Calculated properties

According to vdW-DF3-opt2, a (10$\bar{1}$0) slab of PbAl$_2$ZrO$_6$ (#164) (film 6.0 angstroms in thickness) has a surface ionization potential of 5.50 eV.
According to r²SCAN, a (100) slab of rock-salt barium monotelluride (#225) has a surface ionization potential of 4.51 eV. Measurements on BaTe (cubic, Fm-3m) find a surface ionisation energy of 4.8 eV (298 K, photoelectric threshold).
According to HSE06, a (102) slab of Al$_2$AsP (#122) (Al$_2$AsP-terminated, with Al$_2$AsP beneath, from the bulk band edges) has a surface ionization potential of 5.99 eV.
According to HSE06, a (001) slab of MnAlF$_5$ (#63) (terminated by half a plane of Mn, with 2 F beneath, from the bulk band edges) has a surface ionization potential of 8.41 eV.
At the r²SCAN level, a (101) slab of Ba$_8$Al$_{10}$O$_5$(BO$_3$)$_{12}$ (#2) (terminated by 2 Al (out of Al$_2$O$_3$B$_3$), with 2 O (out of O$_3$B), 2 O, OB (out of O$_3$B), O$_3$B$_3$ (out of Al$_2$O$_3$B$_3$) and O beneath, from the bulk band edges) shows a surface ionization potential of 7.15 eV.
According to r²SCAN, the (130) surface of SrBiO2Br (Cmcm) (ending in BiO2Br over Sr, from the bulk band edges) has a surface ionization potential of 5.38 eV.
At the HSE06 level, a (010) slab of ZnVO$_3$ (#63) (O-terminated, with ZnV beneath, from the bulk band edges) shows a surface ionization potential of 7.83 eV.
According to HSE06, the (010) surface of BiScO4 (P2/c) (ending in 2 O over Bi, from the bulk band edges) has a surface ionization potential of 8.26 eV.
At the r2SCAN+rVV10 level, the (010) surface of Ga7AsN8 (Cmc21) shows a surface ionization potential of 5.66 eV.
At the r²SCAN level, a (001) slab of SrY$_2$RhO$_6$ (#14) (YO-terminated, with YO beneath, from the bulk band edges) shows a surface ionization potential of 3.98 eV.
At the HSE06 level, a (001) slab of Ba$_3$NbP$_3$O (#62) (Ba$_3$P-terminated, with 2 P beneath, from the bulk band edges) shows a surface ionization potential of 3.47 eV.
According to r2SCAN+rVV10, a (100) slab of U(P$_2$S$_6$)$_2$ (#88) (PS-terminated, with S beneath, from the bulk band edges) has a surface ionization potential of 6.02 eV.
At the HSE06 level, a (001) slab of Hf$_2$Pd$_2$InSb (#122) (terminated by half a plane of Pd, with Hf$_2$InSb beneath, from the bulk band edges) shows a surface ionization potential of 4.34 eV.
According to HSE06, a (130) slab of BaBi$_2$S$_4$ (#63) (BaS-terminated, with 2 S beneath, from the bulk band edges) has a surface ionization potential of 4.84 eV.
At the HSE12s level, a (10$\bar{1}$0) slab of NaTl$_2$CrCl$_6$ (#164) (film 6.0 angstroms in thickness) shows a surface ionization potential of 7.55 eV.
At the HSE06 level, a (001) slab of KOH (caustic potash) (#14) (H-terminated, with O beneath, from the bulk band edges) shows a surface ionization potential of 5.41 eV.
According to r2SCAN+U, the (10-10) surface of BiCoSeO6 (P-31c) (ending in half a plane of Bi2O4 over CoSe, from the bulk band edges) has a surface ionization potential of 6.64 eV.
At the r2SCAN+rVV10 level, a (100) slab of HgCdTe$_2$ (#55) shows a surface ionization potential of 5.33 eV.
At the HSE06 level, a (12$\bar{1}$) slab of La$_3$VO$_5$(OH)$_3$ (#11) (terminated by H (out of VOH), with O, H, O$_2$H, O, VO (out of VOH) and La beneath, from the bulk band edges) shows a surface ionization potential of 4.72 eV.
At the r²SCAN level, a (100) slab of Li$_3$RhH$_6$ (#62) (Li-terminated, with LiH$_2$ beneath, from the bulk band edges) shows a surface ionization potential of 5.69 eV.
At the rVV10 level, a 2D sheet of YTeBr (#59) (1 ML) shows a surface ionization potential of 5.58 eV.
At the r²SCAN level, the (010) surface of CaBi2O4 (Fdd2) (6.0 Å film) shows a surface ionization potential of 5.52 eV.
At the r²SCAN level, the (110) surface of Cu2HgGeSe2Te2 (Fmm2) (6.0 Å film) shows a surface ionization potential of 5.31 eV.
According to r²SCAN, a (11$\bar{2}$0) slab of LuSF (#166) (film 3.9 angstroms in thickness) has a surface ionization potential of 6.91 eV.
According to r²SCAN, a (210) slab of rock-salt calcia (CaO-terminated, with CaO beneath, from the bulk band edges) has a surface ionization potential of 4.40 eV.
At the HSE06 level, a (001) slab of SrV$_2$O(PO$_4$)$_2$ (#62) (O-terminated, with O and VO$_2$P beneath, from the bulk band edges) shows a surface ionization potential of 6.95 eV.
According to HSE06, a (110) slab of Dy$_3$InS$_6$ (#58) (terminated by S (out of In$_2$S$_4$), with S beneath, from the bulk band edges) (remark: 4f levels left out) has a surface ionization potential of 6.34 eV.
According to HSE06, a (001) slab of K$_2$MgH$_4$ (#139) (film 13.4 angstroms in thickness) has a surface ionization potential of 4.22 eV.
At the r²SCAN level, a (110) slab of KBi$_2$CuS$_4$ (#36) (S-terminated, with Bi beneath, from the bulk band edges) shows a surface ionization potential of 4.35 eV.
At the HSE06 level, a 2D sheet of AmOBr (americium(III) oxybromide) shows an ionization potential of 6.86 eV.
According to HSE06, a (01$\bar{1}$1) slab of A-type yttrium(III) oxide (#164) (O-terminated, with Y beneath, from the bulk band edges) has a surface ionization potential of 6.34 eV.
According to r²SCAN, a (010) slab of SrHfO$_3$ (strontium hafnium oxide) (#63) (O-terminated, with Hf$_2$O$_2$ beneath, from the bulk band edges) has a surface ionization potential of 5.97 eV.